DFT results

r2SCAN+rVV10 run on K3Bi3UTe8 (R-3m) finished: mean Bader atomic volume of potassium = 23.1 Å³, mean Bader atomic volume of bismuth = 26.4 Å³, mean Bader atomic volume of uranium = 23.1 Å³, mean Bader atomic volume of tellurium = 49.2 Å³
r2SCAN+rVV10 run on Ag(110)/Li3Sb(110), fit 2 finished: minimum distance across the interface d_min = 2.61 angstrom, interface dipole (ID) = 0.366 eV
r2SCAN+rVV10 run on P-3m1 HfS2(0001) on Fd-3m Si(110), fit 2 finished: W_sep = 0.495 J m-2, minimum distance across the interface d_min = 2.20 angstrom, interface dipole (ID) = 0.753 eV
WC run on Mg2LaZn4 (I4/mmm, No. 139) finished: theoretical bandgap energy = 0.0 eV
r2SCAN+U run on YNi4Au3O12 (Im-3, No. 204) finished: reflectance (λ = 450 nm) = 24 %, reflectance (λ = 550 nm) = 18 %, reflectance (λ = 633 nm) = 15 %, reflectance (λ = 650 nm) = 14 %
r2SCAN+rVV10 with HSE06 band edges run on Ba2OSe (Pmn2_1, No. 31), N_O (remark: further charges may be stable) finished: zero-phonon line for electron capture in charge state 0 = 1.56 eV, relaxation energy E_rel (electron capture, initial charge 0) = 0.63 eV, mean phonon energy ħω for electron capture at q = 0 = 25 meV, lower-bound estimate of the Huang–Rhys parameter S for electron trapping in charge state 0 = 25.3, classical barrier for nonradiative electron capture in the 0 charge state = 0.35 eV, photoluminescence peak energy for radiative recombination of a conduction-band electron with the defect in charge state 0 = 0.93 eV
DFT (PBEsol) run on paraelectric LiNbO3 (R-3c, No. 167) finished: harmonic average of the effective mass of holes over crystal directions = 1.761 m0
PET-OMat-S (machine-learned potential) run on CaCuAl (Pnma, No. 62) finished: formation energy = -0.3 eV/atom
r2SCAN+U run on CdCoTeO6 (P-31c, No. 163) finished: magnetization M = 0.0 μ_B/atom
hybrid DFT (HSE06) run on Cd3Te2S (P3m1, No. 156) finished: theoretical bandgap energy = 1.0 eV
DFT (r2SCAN) run on UNiAs2 (P4/nmm, No. 129) finished: shear modulus μ = 43 GPa
DFT (r2SCAN) run on ZnBe3Te4 (P-43m, No. 215), hole self-trapping (remark: no self-trapped carrier was found) finished: self-trapping energy = 0.00 eV
r2SCAN+SOC run on BaSnF6 (Cmme, No. 67) finished: spin-orbit-induced spin splitting in the valence band = 0.00 meV, valence-band spin-splitting coefficient α = 0.00 eV Å, spin-splitting energy ΔE (CB) = 0.00 meV, conduction-band spin-splitting coefficient α = 0.00 eV Å
hybrid DFT (HSE06) run on InVBr3 (Pnma) finished: largest sphere-integrated V moment magnitude = 2.58 μB
r2SCAN+U run on AgCrF6 (P-1), at 300 K finished: lattice thermal conductivity along the a axis within a single 100 nm grain = 2.9 W/m-K, single-grain lattice thermal conductivity κl (b axis, 100 nm grain) = 2.1 W/m-K, intragrain lattice thermal conductivity along c for a grain size of 100 nm = 3.4 W/m-K
DFT (r2SCAN) run on YNiIn (P-62m, No. 189) finished: temperature coefficient of resistivity at 300 K = 0.35 % per K, ρ(77 K) = 8.6 micro-ohm cm, lowest 8 nm nanowire resistivity among the three axes at 300 K = 31 micro-ohm cm, current-weighted carrier mean free path ℓ (300 K) = 3.8 nm, Drude scattering time τ at 300 K = 7.3 fs, electronic contribution to the thermal conductivity at 300 K (Wiedemann–Franz law) = 16 W/m-K
r2SCAN+rVV10 run on Ba2Ca2Bi2S (I4/mmm) finished: 5p orbital population per Ba atom (occupied states) = 6.0, occupied Ba 5p band center relative to the valence band maximum = -13.77 eV, 6s orbital population per Bi atom (occupied states) = 1.8, occupied Bi 6s band center relative to the valence band maximum = -9.61 eV, 6p orbital population per Bi atom (occupied states) = 4.9, occupied Bi 6p band center relative to the valence band maximum = -1.08 eV
hybrid DFT (HSE06) run on NiTaO4 (P2/c) finished: theoretical bandgap energy = 1.6 eV
DFT (PBEsol) run on NbSn2 (I4/mcm, No. 140) finished: bulk modulus K = 107 GPa
PET-MAD-S 1.6 (machine-learned potential) run on K2SnHfSe4 (P2/m, No. 10), Sb_Sn, substituted fraction x = 1/4 finished: energy of substitution = 0.9 eV
PET-MAD-S 1.6 (machine-learned potential) run on YScInN3 (P3m1, No. 156) (remark: without LO-TO splitting) finished: ω_max(Γ) = 611 cm^-1
hybrid DFT (HSE06) run on Ni3Mo2O8(TeO3) (C2/m, No. 12), (001) facet, terminated by 2 O, with O beneath, from the bulk band edges finished: CBM depth below vacuum = 4.6 eV
r2SCAN+rVV10 run on GeSbTe3 (R-3), at 300 K finished: upper cut-off frequency enclosing 50% of the integrated spectral thermal conductivity κ(ω) = 26 cm^-1, upper cut-off frequency enclosing 90% of the integrated spectral thermal conductivity κ(ω) = 62 cm^-1
DFT (LDA) run on BiSbSeTe2 (P2/m, No. 10), uniaxial strain ∥ [010]: +1.5% finished: E_strained − E_unstrained = 1.181 meV atom⁻¹, applied uniaxial stress (σ > 0 for tension) = 0.846 GPa
MACE-MPA-0 (machine-learned potential) run on ordered Mg0.5Zn0.375Cd0.125Se (C2, No. 5), uniaxial strain ∥ [001]: +3% finished: E_strained − E_unstrained = 3.611 meV atom⁻¹, applied uniaxial stress (σ > 0 for tension) = 1.464 GPa
DFT (r2SCAN) run on Co3Si (P6_3/mmc, No. 194), Mg_Co, substituted fraction x = 1/18 finished: density of states N(E) averaged over approximately EF ± 0.4 eV = 1.071 states/eV per atom
r2SCAN+U run on U2Pu3O10 (C2/m) finished: formation energy = -3.7 eV/atom
DFT (r2SCAN) run on AuCdSb (F-43m, No. 216) finished: theoretical band gap with SOC = 0.00 eV
DFT (PBEsol) run on LiRhO2 (Fd-3m) finished: formation energy = -1.3 eV/atom
r2SCAN+rVV10 run on Ru(0001) on MoN(10−10) (δ-MoN structure) finished: W_sep = 3.66 J m-2, interfacial work of adhesion (bounded above by 2γ of the metal) = 3.66 J m-2, contact angle θ = 83 deg, metal–substrate distance = 1.68 angstrom
r2SCAN+U and HSE06 run on ZnCoAl4O8 (F-43m, No. 216) finished: highest longitudinal piezoelectric constant e = 0.03 C/m², effective d33 along the optimum direction = 0.1 pC/N, maximum piezoelectric strain constant in shear = 0.2 pC/N, absolute hydrostatic piezoelectric constant dh = 0.0 pC/N, longitudinal piezoelectric g constant maximised over direction = 1.3 mV m/N, max. thickness-mode k² = 0.0 %
DFT (PBEsol) run on SrSnSSe (Pmm2, No. 25) finished: formation energy = -1.3 eV/atom